Calculated properties

Formula & Symmetry & Theory & Result \\
\hline
orthorhombic Co₅Hf₆Ni & Immm & r²SCAN + spin-orbit coupling & orbital moment per Ni atom (M ∥ a) 0.038 μ_B; orbital moment μL of Ni for spins parallel to the c axis 0.042 μ_B \\
tetragonal FeLa₂Mn₃Si₄ & P4̄m2 & r²SCAN + spin-orbit coupling & orbital moment μL of Fe for spins parallel to the c axis 0.029 μ_B; orbital moment per La atom (M ∥ a) -0.002 μ_B; orbital moment per Fe atom (M ∥ a) 0.027 μ_B \\
hexagonal CoGa₃Mg₂ & P6₃/mmc & r²SCAN + spin-orbit coupling & orbital moment μL of Co for spins parallel to the c axis 0.058 μ_B \\
Ni2RhGa & P4/mmm & r²SCAN + spin-orbit coupling & orbital moment μL of Ni for spins parallel to the c axis 0.034 μ_B; orbital moment μL of Rh for spins parallel to the c axis 0.019 μ_B; orbital moment per Ni atom (M ∥ a) 0.037 μ_B \\
orthorhombic Rh₄VZn₃ & Pmmm & r²SCAN + spin-orbit coupling & orbital moment μL of V for spins parallel to the c axis 0.001 μ_B \\
tetragonal Cr₃Rh₄V & I4/mmm & r²SCAN + spin-orbit coupling & orbital moment μL of V for spins parallel to the c axis -0.013 μ_B; orbital moment per V atom (M ∥ a) -0.015 μ_B \\
orthorhombic Ir₂MnY₂ & Immm & r²SCAN + spin-orbit coupling & orbital moment μL of Mn for spins parallel to the c axis 0.040 μ_B; orbital moment μL of Ir for spins parallel to the c axis 0.003 μ_B \\
tetragonal Ir₅NiRu₄ & P4/mmm & r²SCAN + spin-orbit coupling & orbital moment μL of Ni for spins parallel to the c axis 0.048 μ_B \\